First-principles data

We ran PBEsol+D3(BJ) on BeS (P3̄m1) and found that its frequency of the lowest Γ-point optical mode (negative values denote imaginary frequencies) is 166.0 cm-1. When NpCdErO₆ (P4₂nm) is calculated with r²SCAN (remark: 4f levels left out), the E_hull is 61 meV/atom and the density is 7.96 g cm⁻³. We ran r2SCAN shifted to the HSE06 gap on SnMg₂S₄ (P4₁22) and found that its theoretical optical absorption onset relative to Eg is 0.48 eV, its direct absorption onset at α = 10 μm⁻¹ is 3.25 eV, its absorption coefficient at 589 nm from direct transitions is 0.00 per μm and its ideal PCE at 0.5 μm absorber thickness (direct transitions only) is 5.2 %. We ran r²SCAN on a dilute Ag impurity in AgCo₁₅B₁₆ (Cm) and found that its impurity solution enthalpy is 3.03 eV, its dopant ΔH_sol at saturation is 3.03 eV and its dopant relaxation volume is 7.3 Å^3. We ran r2SCAN+D3(BJ) on C4H8N3O4As (P1) and found that its cell volume per atom is 9.6 Å³/atom. When BiBr₃ (P2₁/c) (under uniaxial strain of -1% in the [010] direction) is calculated with vdW-DF2, the E(ε) − E(0) is 0.216 meV/atom and the longitudinal stress in uniaxial tension (+) or compression (−) is -0.192 GPa. We ran r2SCAN+rVV10 on BaSe₂ (C2/c) and found that its average vibrational frequency of the barium atoms is 86 cm-1 and its average vibrational frequency of the selenium atoms is 118 cm-1. We ran HSE on GdCrIrO6 (P-31c) and found that its theoretical VBM–CBM gap is 0.88 eV. When C₈H₁₄F₂O₅ (P1̄) is calculated with r2SCAN+rVV10, the theoretical VBM–CBM gap is 6.32 eV. When UY₂Rb₂Te₆ (C2/m) is calculated with HSE, the theoretical Eg^dir is 1.98 eV. We ran SG4 on SnNiRhLaSb (P4/nmm) (remark: doubtful) and found that its density of states within about 0.2 eV of the Fermi energy is 0.668 states/eV per atom. When Ru-1212 (RuCu₂GdSr₂O₈) (P4/mmm) is calculated with r2SCAN+U, the cell volume per atom is 12.2 Å³/atom. We ran r²SCAN on AuTa₄C₂S (P6̄m2) and found that its Ta 5d orbital occupancy per atom is 3.9, its centre of gravity of the occupied Ta 5d states with respect to the Fermi energy is -4.06 eV, its Au 5d orbital occupancy per atom is 9.5, its centre of gravity of the occupied Au 5d states with respect to the Fermi energy is -4.85 eV, its C 2p orbital occupancy per atom is 3.3 and its centre of gravity of the occupied C 2p states with respect to the Fermi energy is -5.43 eV. When PbFe3O(PO4)3 (P21/m) is calculated with r2SCAN+U, the E_hull is 0.0 meV/atom, the density is 4.50 g cm⁻³ and the E_form (SOC) is -2.143 eV per atom. We ran r2SCAN+U on Nb₂Mn₂O₇ (C2/m) and found that its magnetic moment is 0.00 μB per atom. When ordered Hf₀.₅Zr₀.₅B₂ (Pmmm) is calculated with PET-OMAD-S (machine-learned potential), the cell volume per atom is 9.9 Å³/atom. We ran r2SCANh on Cs2TlVSe4 (I-42m) (-0.75% uniaxial strain along [110]) and found that its theoretical VBM–CBM gap is 2.50 eV. When Eu3(BO3)2 (C2/c) is calculated with r²SCAN, the ratio of bulk modulus to shear modulus is 2.51, the vl is 4.54 km/s, the transverse wave speed cT is 2.32 km/s, the average sound velocity is 2.60 km/s, the Debye temperature θD is 325 K and the minimum lattice contribution to the thermal conductivity is 0.90 W/m·K. We ran HSE on Cu2CdGeTeS3 (Cm) and found that its theoretical VBM–CBM gap is 1.20 eV. When N migration by the vacancy mechanism in InAlN2 (Pna21) (charge: -3, path: the easiest) is calculated with HSE06 on a learned potential's paths, the Em is 1.92 eV. We ran r2SCAN+rVV10 on a (011)-oriented surface of WCs₂O₄ (Pnma) and found that its E_surf is 0.36 J/m2. We ran r²SCAN on KTlIrF6 (P-31c) and found that its magnetic moment is 0.00 μB per atom. Measurements on Mg3N2 (anti-bixbyite, Ia-3) find a band gap of 2.8 eV. We ran r²SCAN on Mg₃N₂ (Pbcn) (without spin polarization) and found that its theoretical VBM–CBM gap is 2.08 eV. We ran r²SCAN on a dilute O impurity in GaSc₂C (P6₃/mmc) and found that its ΔH_sol(O on C site) is -6.30 eV, its enthalpy of solution of O substituting for C at the solubility limit is -0.13 eV and its O_C defect relaxation volume ΔV_rel is -9.6 Å^3. When ordered KTe₀.₅S₁.₅ (P2₁/c) is calculated with HSE, the theoretical VBM–CBM gap is 3.24 eV. We ran r²SCAN on a (111)-oriented surface of NbGaCa₂O₆ (C2/m) (top layer 2 O, then O, from the bulk band edges) and found that its surface IP is 6.90 eV. When B2 MgO (pressure: 16 GPa) is calculated with optB88-vdW, the mh* (harmonic average over directions) is 1.268 m₀. We ran r²SCAN on the Cl_Se–V_Se center in 2H-WSe₂ (P6₃/mmc) and found that its (+/0) CTL above the VBM is 0.46 eV and its (0/-) CTL above the VBM is 0.99 eV. We ran r2SCAN+rVV10 on Au₅Ge₂As₃ (P1̄) and found that its cell volume per atom is 20.5 Å³/atom. When In₂Sr₃O₆ (Pmc2₁) is calculated with r²SCAN, the shear modulus μ is 51 GPa and the Young's modulus of elasticity is 132 GPa. We ran r²SCAN on Co₅Ge₃ (Cmmm) and found that its minimum Co–Ge interatomic distance is 2.32 Å and its Co–Co nearest-neighbor distance is 2.48 Å. When V_Se in HgBaSe₂ (Pmc2₁) (2a site (0, 0.23, 0.62), most favorable growth conditions for the defect) is calculated with r2SCAN+rVV10 with HSE06 band edges (remark: further charges may be stable), the formation energy (EF = Eg/2) is 1.05 eV.